DFT results

Compound  Symmetry  Theory  Mean Bader basin volume (Cs) [Å³]  Mean Bader basin volume (Zn) [Å³]  Mean Bader basin volume (Au) [Å³]  Mean Bader basin volume (S) [Å³]
CsZnAuS2  Cmme  r2SCAN+rVV10  35.8  12.7  24.9  27.3